Simulation summary

Task: estimate the r2SCAN result for rhombohedral RuRh2Ba3O9 [R3m, No. 160] (remark: has imaginary modes; without LO-TO splitting).
Answer: highest-frequency Γ mode without LO–TO splitting 679 cm^-1

Q: What does r²SCANh give for β-K2SO4-type dibarium silicate?
A: The calculated bandgap is 6.2 eV.

Q: What does HISS give for Zr2MoC [P-6m2]?
A: The electronic DOS in a window of about ±0.2 eV centered on the Fermi energy is 0.644 states/eV per atom.

Q: What does r²SCAN+U give for orthorhombic MnCoMg14O16 [Pmmm, No. 47]?
A: The mean atoms-in-molecules (AIM) charge on Mg is 1.74 e, the mean atoms-in-molecules (AIM) charge on Co is 1.31 e, the mean atoms-in-molecules (AIM) charge on Mn is 1.47 e and the mean atoms-in-molecules (AIM) charge on O is -1.70 e.

Q: What does HSE06 give for a neutral Cu interstitial in tetragonal CuAg2BaF8 [I-4, No. 82] (24-atom cell, from the pure elements) (remark: doubtful: it includes the strain energy of another functional's geometry)?
A: The formation enthalpy is -2.5 eV.

Task: estimate the r²SCAN+U result for a (001) slab of orthorhombic Cs2CrO4 (dicesium chromate) [Pnma, No. 62] (no spin).
Answer: E_surf 0.2 J/m^2

Task: estimate the r2SCAN result for the double perovskite Mn2LaBaO6 (001) surface (Mn termination above 2 O).
Answer: work function Φ 5.4 eV

Task: estimate the HSE06 with spin–orbit coupling result for electrons in Mg3Hg2Se5 [I-4m2].
Answer: (S²σ/τ)_max at T = 300 K 1.6 ×10¹⁰ W/(m K² s), (S²σ/τ)_max at T = 600 K 4.1 ×10¹⁰ W/(m K² s) and (S²σ/τ)_max at T = 900 K 6.9 ×10¹⁰ W/(m K² s)

Task: estimate the r2SCAN result for a (230) slab of orthorhombic Li3TaO4 (trilithium tantalate) [Pmn2_1, No. 31] (LiO (out of Li3TaO4) termination above Li2TaO3 (out of Li3TaO4) and Li3TaO4, from the bulk band edges).
Answer: surface electron affinity 0.7 eV

Task: estimate the HSE06 result for TaNb2Mn [Immm].
Answer: lowest zone-center optical phonon frequency (negative if imaginary) 135.2 cm^-1

Q: What does r2SCAN give for hexagonal InIr2Mg3La3 [P-62m, No. 189]?
A: The La 5d electron count per atom (filled states) is 2.4, the occupied La 5d band centre relative to E_F is -2.19 eV, the La 4f electron count per atom (filled states) is 0.2, the occupied La 4f band centre relative to E_F is -1.57 eV, the Ir 5d electron count per atom (filled states) is 8.2 and the occupied Ir 5d band centre relative to E_F is -2.19 eV.

Task: estimate the Boltzmann equation in the hybrid HSE06+D3 result for monoclinic ordered GdI0.5Cl2.5 [Pm, No. 6] (remark: without scattering by spins).
Answer: ratio of maximum to minimum directional lattice thermal conductivity at 300 K from the Boltzmann transport equation with HSE06 2.89, smallest principal value of the HSE06 BTE lattice thermal conductivity tensor at 300 K 0.72 W/mK and directionally averaged HSE06 κ_L at 300 K 1.28 W/mK